DFT results

Calculations on Ga4SiO8 (C2/m, no. 12) with r2SCAN yield an ε∞ of 3.47, a phonon contribution to the static permittivity of 7.12, an index of refraction of 1.86, a n_max − n_min of 0.069, a sub-bandgap reflectance of 0.091 and an electronic polarizability of 14.6 Å³ per formula unit. Calculations on YTiSb (I4/mmm, no. 139) with r2SCAN yield a density of states at the Fermi energy of 0.60 per eV per atom.